First-principles data

crystal & system & theory & remark & result \\
\hline
amorphous Al2O3 & Pd on Al's site & DFT-HSE06 & this method missed its lab check; a learned potential made the glass; often inside a band & SD of vertical charge transition level from E_VBM across defect sites (q: -1 → -2) 0.72 eV; SD of vertical charge transition level from E_VBM across defect sites (q: -2 → -3) 0.63 eV \\
Fe0.73B0.22C0.05 amorphous alloy & - & DFT-r2SCAN & a learned potential made the glass & harmonic specific heat at 100 K 0.228 J/g·K; harmonic specific heat at 150 K 0.336 J/g·K; harmonic specific heat at 200 K 0.404 J/g·K; harmonic specific heat at 250 K 0.449 J/g·K; harmonic specific heat at 300 K 0.479 J/g·K; harmonic specific heat at 400 K 0.514 J/g·K \\